Crystal	Symmetry	Method	Result	expt.
vanadium phosphorus triselenide	No. 148	r2SCAN linear response	width of the magnon spectrum calculated by linear response 124 meV; Weiss temperature from linear-response exchange parameters -585 K; spin-wave velocity vsw from linear-response theory 47.6 km s⁻¹; T_N^MFA (linear response) 635 K	-
Rb2NiPdF6	No. 123	r2SCAN linear response	width of the magnon spectrum calculated by linear response 367 meV; Weiss temperature from linear-response exchange parameters -627 K; spin-wave velocity vsw from linear-response theory 66.8 km s⁻¹	-
rock-salt MnTe	Fm-3m	r2SCAN linear response	width of the magnon spectrum calculated by linear response 15 meV; Weiss temperature from linear-response exchange parameters -293 K; spin-wave velocity vsw from linear-response theory 9.6 km s⁻¹	MnTe (phase not stated): Curie-Weiss temperature = -690 K (hexagonal layer magnetic ion lattice)
CuSc2O4	No. 139	r2SCAN linear response	width of the magnon spectrum calculated by linear response 556 meV; Weiss temperature from linear-response exchange parameters -160 K; spin-wave velocity vsw from linear-response theory 177.1 km s⁻¹; T_N^MFA (linear response) 485 K	-